## CaPtZn [Cmcm]
r2SCAN results
V$_{zz}$(Ca): -2.53 ×10²¹ V/m²
asymmetry parameter η of the Ca EFG tensor: 0.82
Ca quadrupolar coupling constant C$_Q$ (absolute value): 2.50 MHz
highest nuclear quadrupole resonance frequency of calcium: 0.497 MHz
V$_{zz}$(Zn): 9.06 ×10²¹ V/m²
asymmetry parameter η of the Zn EFG tensor: 0.27

## MgRhSn$_4$ [I4/mcm]
r2SCAN results
V$_{zz}$(Mg): -1.62 ×10²¹ V/m²
asymmetry parameter η of the Mg EFG tensor: 0.00
Mg quadrupolar coupling constant C$_Q$ (absolute value): 7.78 MHz
highest nuclear quadrupole resonance frequency of magnesium: 2.34 MHz
V$_{zz}$(Rh): -2.47 ×10²¹ V/m²
asymmetry parameter η of the Rh EFG tensor: 0.00

## La$_2$Ni$_3$ZnSi$_4$ [P$\bar{4}$m2]
r2SCAN results
V$_{zz}$(La): 5.89 ×10²¹ V/m²
asymmetry parameter η of the La EFG tensor: 0.54
La quadrupolar coupling constant C$_Q$ (absolute value): 29.4 MHz
highest nuclear quadrupole resonance frequency of lanthanum: 6.10 MHz
V$_{zz}$(Zn): -2.44 ×10²¹ V/m²
asymmetry parameter η of the Zn EFG tensor: 0.00

## YSc$_2$MgPt$_4$ [R$\bar{3}$m]
r2SCAN results
V$_{zz}$(Mg): -0.91 ×10²¹ V/m²
asymmetry parameter η of the Mg EFG tensor: 0.00
Mg quadrupolar coupling constant C$_Q$ (absolute value): 4.36 MHz
highest nuclear quadrupole resonance frequency of magnesium: 1.31 MHz

## FeAlO$_4$ [I4$_1$md]
r²SCAN+U results
V$_{zz}$(Fe): -2.04 ×10²¹ V/m²
asymmetry parameter η of the Fe EFG tensor: 0.69
V$_{zz}$(Al): -0.68 ×10²¹ V/m²
asymmetry parameter η of the Al EFG tensor: 0.37
Al quadrupolar coupling constant C$_Q$ (absolute value): 2.40 MHz
highest nuclear quadrupole resonance frequency of aluminum: 0.702 MHz

## Ca$_2$Au$_3$Ga$_4$ [Cmce]
r2SCAN results
V$_{zz}$(Ca): -1.76 ×10²¹ V/m²
asymmetry parameter η of the Ca EFG tensor: 0.62
Ca quadrupolar coupling constant C$_Q$ (absolute value): 1.74 MHz
highest nuclear quadrupole resonance frequency of calcium: 0.357 MHz

## Ba$_2$PdO$_2$F$_2$ [I4/mmm]
r2SCAN results
V$_{zz}$(Ba): -8.79 ×10²¹ V/m²
asymmetry parameter η of the Ba EFG tensor: 0.00
Ba quadrupolar coupling constant C$_Q$ (absolute value): 50.2 MHz
highest nuclear quadrupole resonance frequency of barium: 25.1 MHz
V$_{zz}$(O): 16.9 ×10²¹ V/m²
asymmetry parameter η of the O EFG tensor: 0.11

## YAg$_2$Zn$_2$ [C2/m]
r2SCAN results
V$_{zz}$(Y): 4.46 ×10²¹ V/m²
asymmetry parameter η of the Y EFG tensor: 0.14
V$_{zz}$(Ag): 4.69 ×10²¹ V/m²
asymmetry parameter η of the Ag EFG tensor: 0.12
V$_{zz}$(Zn): -2.68 ×10²¹ V/m²
asymmetry parameter η of the Zn EFG tensor: 0.06

## V$_{12}$NiSn$_3$ [Pmmm]
r2SCAN results
V$_{zz}$(Ni): -0.95 ×10²¹ V/m²
asymmetry parameter η of the Ni EFG tensor: 0.75
Ni quadrupolar coupling constant C$_Q$ (absolute value): 3.71 MHz
highest nuclear quadrupole resonance frequency of nickel: 2.02 MHz

## C$_{15}$H$_{18}$ClNO [P2$_1$]
r²SCAN+rVV10 results
V$_{zz}$(O): -14.5 ×10²¹ V/m²
asymmetry parameter η of the O EFG tensor: 0.29
O quadrupolar coupling constant C$_Q$ (absolute value): 9.00 MHz
highest nuclear quadrupole resonance frequency of oxygen: 2.66 MHz
V$_{zz}$(N): -8.54 ×10²¹ V/m²
asymmetry parameter η of the N EFG tensor: 0.03

## LiTeO$_2$Br [P2$_1$/m]
r²SCAN+rVV10 results
V$_{zz}$(Li): 0.171 ×10²¹ V/m²
asymmetry parameter η of the Li EFG tensor: 0.28
Li quadrupolar coupling constant C$_Q$ (absolute value): 0.165 MHz
highest nuclear quadrupole resonance frequency of lithium: 0.084 MHz
V$_{zz}$(Te): -53.6 ×10²¹ V/m²
asymmetry parameter η of the Te EFG tensor: 0.32

## Y3Rh9Ga3Si2 [P-62m]
r2SCAN results
V$_{zz}$(Y): 6.06 ×10²¹ V/m²
asymmetry parameter η of the Y EFG tensor: 0.22
V$_{zz}$(Ga): 2.62 ×10²¹ V/m²
asymmetry parameter η of the Ga EFG tensor: 0.16
Ga quadrupolar coupling constant C$_Q$ (absolute value): 10.8 MHz
highest nuclear quadrupole resonance frequency of gallium: 5.44 MHz

## Th$_3$P$_4$ [I$\bar{4}$3d]
r2SCAN results
V$_{zz}$(Th): 3.03 ×10²¹ V/m²
asymmetry parameter η of the Th EFG tensor: 0.00
Th quadrupolar coupling constant C$_Q$ (absolute value): 228 MHz
highest nuclear quadrupole resonance frequency of thorium: 68.3 MHz
V$_{zz}$(P): -0.40 ×10²¹ V/m²
asymmetry parameter η of the P EFG tensor: 0.00

## Mg$_8$Rh [I4/mmm]
r2SCAN results
V$_{zz}$(Rh): -0.81 ×10²¹ V/m²
asymmetry parameter η of the Rh EFG tensor: 0.00

## Cu$_6$CoSnS$_8$ [F$\bar{4}$3m]
r2SCAN results
V$_{zz}$(Cu): -0.65 ×10²¹ V/m²
asymmetry parameter η of the Cu EFG tensor: 0.58
Cu quadrupolar coupling constant C$_Q$ (absolute value): 3.44 MHz
highest nuclear quadrupole resonance frequency of copper: 1.81 MHz
V$_{zz}$(Co): 0.00 ×10²¹ V/m²
V$_{zz}$(Sn): 0.00 ×10²¹ V/m²

## VFe$_4$Ir [C2/m]
r2SCAN results
V$_{zz}$(V): 0.17 ×10²¹ V/m²
V quadrupolar coupling constant C$_Q$ (absolute value): 0.213 MHz
highest nuclear quadrupole resonance frequency of vanadium: 0.045 MHz

## Pd4Pt3Zn2 [C2/m]
r2SCAN results
V$_{zz}$(Zn): -1.59 ×10²¹ V/m²
asymmetry parameter η of the Zn EFG tensor: 0.67
Zn quadrupolar coupling constant C$_Q$ (absolute value): 4.69 MHz
highest nuclear quadrupole resonance frequency of zinc: 1.31 MHz

## Ag$_2$HgGeS$_4$ [Pc]
r2SCAN results
V$_{zz}$(Ge): 0.67 ×10²¹ V/m²
asymmetry parameter η of the Ge EFG tensor: 0.19
Ge quadrupolar coupling constant C$_Q$ (absolute value): 3.19 MHz
highest nuclear quadrupole resonance frequency of germanium: 0.530 MHz

## Ac(HSO4)3 [P63]
r2SCAN results
V$_{zz}$(S): 4.65 ×10²¹ V/m²
asymmetry parameter η of the S EFG tensor: 0.16
S quadrupolar coupling constant C$_Q$ (absolute value): 7.80 MHz
highest nuclear quadrupole resonance frequency of sulfur: 3.91 MHz

## KLu(SO$_4$)$_2$ [R$\bar{3}$]
r2SCAN results
V$_{zz}$(K): 1.57 ×10²¹ V/m²
asymmetry parameter η of the K EFG tensor: 0.00
K quadrupolar coupling constant C$_Q$ (absolute value): 2.29 MHz
highest nuclear quadrupole resonance frequency of potassium: 1.15 MHz
V$_{zz}$(Lu): -4.27 ×10²¹ V/m²
asymmetry parameter η of the Lu EFG tensor: 0.00

## YCdCr2O8 [I-4m2]
r²SCAN+U results
V$_{zz}$(Y): 6.65 ×10²¹ V/m²
asymmetry parameter η of the Y EFG tensor: 0.00
V$_{zz}$(Cd): -0.54 ×10²¹ V/m²
asymmetry parameter η of the Cd EFG tensor: 0.00

## Y2MnCo3 [P63/mmc]
r2SCAN results
V$_{zz}$(Co): 1.04 ×10²¹ V/m²
asymmetry parameter η of the Co EFG tensor: 0.72
Co quadrupolar coupling constant C$_Q$ (absolute value): 10.5 MHz
highest nuclear quadrupole resonance frequency of cobalt: 2.13 MHz

## Sc$_3$Zr$_3$RhTe$_2$ [P$\bar{6}$2m]
r2SCAN results
V$_{zz}$(Sc): -2.49 ×10²¹ V/m²
asymmetry parameter η of the Sc EFG tensor: 0.14
Sc quadrupolar coupling constant C$_Q$ (absolute value): 13.3 MHz
highest nuclear quadrupole resonance frequency of scandium: 2.84 MHz
V$_{zz}$(Zr): 4.83 ×10²¹ V/m²
asymmetry parameter η of the Zr EFG tensor: 0.84

## BaMnF$_4$ [I4/mcm]
r²SCAN+U results
V$_{zz}$(Ba): -0.60 ×10²¹ V/m²
asymmetry parameter η of the Ba EFG tensor: 0.00
Ba quadrupolar coupling constant C$_Q$ (absolute value): 3.42 MHz
highest nuclear quadrupole resonance frequency of barium: 1.71 MHz
V$_{zz}$(Mn): 13.6 ×10²¹ V/m²
asymmetry parameter η of the Mn EFG tensor: 0.17

## Sc$_2$Fe$_3$Si$_4$ [P2$_1$/c]
r2SCAN results
V$_{zz}$(Sc): -2.25 ×10²¹ V/m²
asymmetry parameter η of the Sc EFG tensor: 0.82
Sc quadrupolar coupling constant C$_Q$ (absolute value): 12.0 MHz
highest nuclear quadrupole resonance frequency of scandium: 2.38 MHz

## La$_2$RuIrP$_2$O$_2$ [P$\bar{4}$m2]
r2SCAN results
V$_{zz}$(P): -3.43 ×10²¹ V/m²
asymmetry parameter η of the P EFG tensor: 0.72

## Mg$_3$Pd$_2$Au$_3$ [Pmmm]
r2SCAN results
V$_{zz}$(Pd): -3.78 ×10²¹ V/m²
asymmetry parameter η of the Pd EFG tensor: 0.96
Pd quadrupolar coupling constant C$_Q$ (absolute value): 60.3 MHz
highest nuclear quadrupole resonance frequency of palladium: 16.0 MHz

## calcium iron cobalt silicide (CaFeCoSi₂) [I4̄m2]
r2SCAN results
V$_{zz}$(Ca): -1.91 ×10²¹ V/m²
asymmetry parameter η of the Ca EFG tensor: 0.01
Ca quadrupolar coupling constant C$_Q$ (absolute value): 1.88 MHz
highest nuclear quadrupole resonance frequency of calcium: 0.403 MHz
V$_{zz}$(Fe): 1.25 ×10²¹ V/m²
asymmetry parameter η of the Fe EFG tensor: 0.51

## La$_5$Au$_2$Sb [I4/mcm]
r2SCAN results
V$_{zz}$(Sb): -6.17 ×10²¹ V/m²
asymmetry parameter η of the Sb EFG tensor: 0.00
Sb quadrupolar coupling constant C$_Q$ (absolute value): 81.0 MHz
highest nuclear quadrupole resonance frequency of antimony: 24.3 MHz

## K$_4$Ti$_4$OI$_{12}$ [Cm]
r²SCAN+U+rVV10 results
V$_{zz}$(O): -3.45 ×10²¹ V/m²
asymmetry parameter η of the O EFG tensor: 0.10
O quadrupolar coupling constant C$_Q$ (absolute value): 2.13 MHz
highest nuclear quadrupole resonance frequency of oxygen: 0.639 MHz

## Rb6AuI2Br3 [C2/m]
r²SCAN+rVV10 results
V$_{zz}$(I): 1.61 ×10²¹ V/m²
asymmetry parameter η of the I EFG tensor: 0.84
I quadrupolar coupling constant C$_Q$ (absolute value): 26.8 MHz
highest nuclear quadrupole resonance frequency of iodine: 7.29 MHz

## Ac2GaAlO6 [Fm-3m]
r2SCAN results
V$_{zz}$(Ga): 0.00 ×10²¹ V/m²
V$_{zz}$(Al): 0.00 ×10²¹ V/m²
V$_{zz}$(Ac): 0.00 ×10²¹ V/m²
V$_{zz}$(O): 4.62 ×10²¹ V/m²
asymmetry parameter η of the O EFG tensor: 0.00
O quadrupolar coupling constant C$_Q$ (absolute value): 2.86 MHz